Calculations on In<sub>2</sub>GaAlN<sub>4</sub> (space group P3m1) with DFT (PBE) yield a cell volume V of 108.6 Å³, a number of atoms in the cell of 8 and a volume per atom of 13.58 Å³.

Calculations on Zr<sub>3</sub>Ni<sub>3</sub>CuSn<sub>3</sub> (space group P3m1) with DFT (r2SCAN) yield a cell volume (Z = 1) of 178.0 Å³.

Calculations on BaMgSn (space group P4/nmm) with MS0 yield a unit-cell volume (Z = 2) of 198.5 Å³.

With DFT (LDA), we obtain for cubic perovskite SrNbO3 (space group Pm-3m) a unit cell volume (5 atoms) of 64.95 Å³.